Simulation summary

HSE06+D3 gives F1 S1 Sb1 Se1 Sn1 (C2/m) a unit cell volume (Z = 4) of 441.4 Å³ and a volume per atom of 22.07 Å³.

DFT-r2SCAN predicts that Ga1 In2 Sb3 (Cc) has a unit cell volume (24 atoms) of 790.9 Å³.

PET-OMat-S (machine-learned potential) gives Co2 Ni1 Pd1 (P4/nmm) a unit cell volume of 96.39 Å³ and a number of atoms in the cell of 8.

r2SCAN+rVV10 predicts that As1 Ga1 Se1 (R-3m) has a unit cell volume (hexagonal axes, 18 atoms) of 446.9 Å³ and a volume per atom of 24.83 Å³.

DFT-r2SCAN predicts that NbPd3Ge2 (P63/mmc) has a unit cell volume (Z = 2) of 186.0 Å³.

PET-OMat-S (machine-learned potential) gives chalcopyrite lithium indium ditelluride (I-42d) a unit cell volume (Z = 4) of 546.3 Å³.

MACE-MPA-0 (machine-learned potential) gives PbGe14Si (P3m1) a unit cell volume (Z = 1) of 387.5 Å³.

DFT-r2SCAN gives La4 Pt3 Zn1 (Pmm2) a unit cell volume of 206.8 Å³ and a number of formula units Z of 1.

DFT-r2SCAN predicts that Mg2 Sr5 Zn1 (Pbam) has a unit cell volume (16 atoms) of 633.8 Å³.

DFT-PBEsol predicts that Cu2GeSe4 (I-42m) has a unit cell volume of 302.0 Å³, a number of atoms in the cell of 14 and a volume per atom of 21.57 Å³.

DFT-r2SCAN gives F2 N3 Sc4 (C2/m) a unit cell volume of 226.8 Å³ and a number of formula units Z of 2.

DFT-PBEsol gives Br4 Cs2 F2 Ta1 (C2/m) a unit cell volume (Z = 2) of 577.6 Å³.

DFT (LDA) predicts that C3 Ge2 Nb3 Sn2 (R3m) has a unit cell volume (hexagonal axes, Z = 3) of 515.8 Å³ and a volume per atom of 17.19 Å³.

DFT-PBEsol predicts that CsRbHBr (R3m) has a unit cell volume (hexagonal axes, 12 atoms) of 430.9 Å³.

r2SCAN+rVV10 gives B3 In1 P2 Sb2 (C2) a unit cell volume of 281.7 Å³ and a number of formula units Z of 2.

PBE+D3(BJ) gives As1 Sb1 Se2 Te1 (P2/m) a unit cell volume (10 atoms) of 258.4 Å³.

r2SCAN+rVV10 predicts that zinc(II) chloride (ZnCl2) (R-3m) has a unit cell volume (hexagonal axes, Z = 3) of 188.5 Å³.

DFT-r2SCAN gives Mo1 Ni3 (R-3m) a unit cell volume (hexagonal axes) of 144.2 Å³ and a number of formula units Z of 3.

DFT-r2SCAN predicts that B2 C2 La3 O2 (C2/m) has a unit cell volume of 267.3 Å³ and a number of atoms in the cell of 18.

HSEsol predicts that barium digermanide (BaGe2) (Pnma) has a unit cell volume of 703.4 Å³ and a number of atoms in the cell of 24.

DFT-r2SCAN gives B2 ScCu (Pm-3m) a unit cell volume of 34.10 Å³ and a number of atoms in the cell of 2.

r2SCAN-L gives Cd2 Mg2 S1 Te3 (Pmm2) a unit cell volume (8 atoms) of 251.2 Å³.

PET-OMat-S+D3(BJ) (machine-learned potential) predicts that Ge1 Mn1 Rh1 Zr1 (F-43m) has a unit cell volume (Z = 4) of 230.6 Å³.

PET-OMAD-S (machine-learned potential) predicts that S2 Te1 Y2 (I4/mmm) has a unit cell volume of 259.9 Å³ and a number of formula units Z of 2.